DFT results

[PBEsol+DMFT] La2Ni17 (space group R-3m), on the lattice of La2Fe17: electronic heat capacity coefficient γ = 225.9 mJ/(mol K²)
[PBEsol+DMFT] Ti2ZrMoS8 (space group P2/m), -0.75% uniaxial strain parallel to [100]: electronic heat capacity coefficient γ = 19.14 mJ/(mol K²)
[PBEsol+DMFT] NbW3Se7Te (space group P3m1): electronic heat capacity coefficient γ = 19.48 mJ/(mol K²)
[PBEsol+DMFT] Mg2NbO3 (space group C2/m), cell parameters taken from Mg2VO3: electronic heat capacity coefficient γ = 2.892 mJ/(mol K²)
[PBEsol+DMFT] ordered Ni2Ge0.5Si0.5 (space group P4/mmm): electronic heat capacity coefficient γ = 3.024 mJ/(mol K²)
[PBEsol+DMFT] NbZnGa (space group P4/nmm), (001) facet, slab thickness = 13.6 Å: electronic heat capacity coefficient γ = 3.297 mJ/(mol K²)
[PBEsol+DMFT] MnAl6Si2 (space group P-62m): electronic heat capacity coefficient γ = 9.099 mJ/(mol K²)
[PBEsol+DMFT] MgCuS2 (space group P3m1), (11-20) facet, slab thickness = 7.6 Å: electronic heat capacity coefficient γ = 3.576 mJ/(mol K²)
[PBEsol+DMFT] Ta3Cr (space group P4/mmm): electronic heat capacity coefficient γ = 13.452 mJ/(mol K²)
[PBEsol+DMFT] W2Mo (space group I4/mmm): electronic heat capacity coefficient γ = 3.753 mJ/(mol K²)
[PBEsol+DMFT] HfMoSn2Se8 (space group C2/m): electronic heat capacity coefficient γ = 36.52 mJ/(mol K²)
[PBEsol+DMFT] HfV2N (space group P4/nmm): electronic heat capacity coefficient γ = 10.572 mJ/(mol K²)
[PBEsol+DMFT] Hf2NbAu (space group P4/mmm): electronic heat capacity coefficient γ = 8.916 mJ/(mol K²)
[PBEsol+DMFT] CoNi5 (space group C2/m), +1% biaxial strain in the (001) plane: electronic heat capacity coefficient γ = 144.48 mJ/(mol K²)
[PBEsol+DMFT] CaRhGa3 (space group I4mm): electronic heat capacity coefficient γ = 6.690 mJ/(mol K²)
[PBEsol+DMFT] Ni3InSnS2 (space group R-3m), +1.5% biaxial strain in the (0001) plane: electronic heat capacity coefficient γ = 7.721 mJ/(mol K²)
[PBEsol+DMFT] RuCoNi2Si8 (space group R-3m), at 12 GPa: electronic heat capacity coefficient γ = 6.55 mJ/(mol K²)
[PBEsol+DMFT] Ti2HfMoC4 (space group C2/m), -0.75% biaxial strain in the (001) plane: electronic heat capacity coefficient γ = 6.728 mJ/(mol K²)
[PBEsol+DMFT] L10 VIr (space group P4/mmm): electronic heat capacity coefficient γ = 6.536 mJ/(mol K²)
[PBEsol+DMFT] Ti4NiAl7 (space group Immm): electronic heat capacity coefficient γ = 17.29 mJ/(mol K²)
[PBEsol+DMFT] MoGe (space group Pnma): electronic heat capacity coefficient γ = 1.206 mJ/(mol K²)
[PBEsol+DMFT] 1T-TiTe2 (space group P-3m1), ε_biax = -3% in the (11-20) plane: electronic heat capacity coefficient γ = 3.726 mJ/(mol K²)
[PBEsol+DMFT] TaNi4 (space group R-3m): electronic heat capacity coefficient γ = 49.695 mJ/(mol K²)
[PBEsol+DMFT] CoGe2 (space group Pnnm): electronic heat capacity coefficient γ = 4.878 mJ/(mol K²)
[PBEsol+DMFT] Ru2Co3Ni2 (space group Cm), (010) surface, 5.3 Å film: electronic heat capacity coefficient γ = 72.87 mJ/(mol K²)
[PBEsol+DMFT] Pd4S (space group P-421c), +3.6% uniaxial strain parallel to [100]: electronic heat capacity coefficient γ = 6.310 mJ/(mol K²)
[PBEsol+DMFT] Ti2VSe6 (space group C2/m): electronic heat capacity coefficient γ = 26.748 mJ/(mol K²)
[PBEsol+DMFT] PdNiSi (space group P4/nmm): electronic heat capacity coefficient γ = 1.023 mJ/(mol K²)
[PBEsol+DMFT] PrNiO3 (space group R-3c): electronic heat capacity coefficient γ = 13.000 mJ/(mol K²)
[PBEsol+DMFT] NiGaSn (space group F-43m): electronic heat capacity coefficient γ = 2.541 mJ/(mol K²)
[PBEsol+DMFT] CaMnRhAs2 (space group F222): electronic heat capacity coefficient γ = 11.795 mJ/(mol K²)
[PBEsol+DMFT] beta-TaRu, P = 1.5 GPa: electronic heat capacity coefficient γ = 9.594 mJ/(mol K²)